DFT results

compound, space group, functional, remark, unit cell volume (Z = 2) [Å³]
Co₄Rh₅Ir, "Cmmm, No. 65", DFT-r2SCAN, not the ground state; doubtful, 260.3